r²SCAN, with the LDA for the positron run on NaP3Rh5 [P4/nmm] finished: defect-free positron lifetime τ_bulk = 217 ps